At the r²SCAN+U level, V3O7 (trivanadium heptoxide) (P21/m, No. 11) shows a unit cell volume (20 atoms) of 288.8 Å³.

According to DFT-r2SCAN, Li3Zn4NbS8 (P-4, No. 81) has a volume of the unit cell of 655.0 Å³ and a number of formula units Z of 2.

According to DFT-PBEsol, Rb2CdO2 (Ibam, No. 72) has a cell volume V of 418.3 Å³ and a number of formula units Z of 4.

According to PET-OMat-S (machine-learned potential), Ag3Au (P-3m1, No. 164) has a unit-cell volume (Z = 1) of 71.30 Å³ and a volume per atom of 17.83 Å³.